Simulation summary

TiAuAl (F-43m) / DFT (PBEsol) / conduction-band effective mass 0.60 m0
Ba2OF2 (Ibam) / r2SCAN meta-GGA / conduction-band effective mass 0.59 m0
ThH₂Po (Pmmn) / r2SCAN meta-GGA / conduction-band effective mass 0.58 m0
Co$_2$SbBr$_8$ (C2/m) / r2SCAN+U+rVV10 / conduction-band effective mass 5.50 m0
Fr3RhF6 (Fm-3m) / r2SCAN meta-GGA / conduction-band effective mass 2.80 m0
CdAl$_2$SeS$_3$ (P1) / r2SCAN meta-GGA / conduction-band effective mass 0.28 m0
CsCm(SeO$_4$)$_2$ (P-3) / r2SCAN meta-GGA / conduction-band effective mass 0.68 m0
AgHg$_2$GaS$_4$ (I-42m) / r2SCAN meta-GGA / conduction-band effective mass 0.10 m0
GdReH$_9$ (P6$_3$/mmc) / r2SCAN meta-GGA / conduction-band effective mass 2.60 m0
CsCaP$_3$O$_9$ (Pnma) / r2SCAN meta-GGA / conduction-band effective mass 0.56 m0
LaTeF (P63/mmc) / DFT (PBEsol) / conduction-band effective mass 0.25 m0
Na2YScTe4 (P2/m) / r2SCAN-L (remark: doubtful) / conduction-band effective mass 0.64 m0
Tl₃Ce₂USe₆ (C2/m) / r2SCAN+rVV10 / conduction-band effective mass 13.00 m0
ZnHfO$_3$ (R3c) / r2SCAN meta-GGA / conduction-band effective mass 0.41 m0
K$_3$PmHo$_2$Se$_6$ (C2/m) / r2SCAN+rVV10 / conduction-band effective mass 0.52 m0
Ga$_2$BN$_3$ (Imm2) / GAM / conduction-band effective mass 0.26 m0
Rb$_3$GdF$_6$ (C2/m) / r2SCAN meta-GGA / conduction-band effective mass 0.56 m0
Au$_2$HgSiS$_3$Se (Cm) / DFT (PBEsol) (remark: doubtful: the gap is so narrow that the bands may be inverted) / conduction-band effective mass 0.29 m0
RbReH$_2$Cl$_8$ (P-1) / r2SCAN+rVV10 / conduction-band effective mass 3.10 m0
Na$_2$Tl$_2$PdO$_6$ (C2/m) / r2SCAN meta-GGA / conduction-band effective mass 0.51 m0
Sr$_3$AcV$_2$O$_8$ (C2) / r2SCAN+U / conduction-band effective mass 1.40 m0
silver tetrathioarsenate (Ag$_3$AsS$_4$) (I-42m) / optPBE-vdW / conduction-band effective mass 0.12 m0
NaLi$_2$ScBr$_6$ (C2) / r2SCAN+rVV10 / conduction-band effective mass 5.20 m0
Rb3HClF (P21/m) / r2SCAN+rVV10 / conduction-band effective mass 0.62 m0